Formula & Space group & Case & Theory & ZT_max (n-type, T = 600 K, κ_ph scaled from 300 K) \\
\hline
Au2SbAsTe2 & #9 & temperature: 300 & derived from AMSET without the carriers' screening of phonons (r2SCAN's bands fitted to HSE06's, with spin-orbit coupling), and from the phonons' Boltzmann equation (r2SCAN+rVV10) & 2.33 \\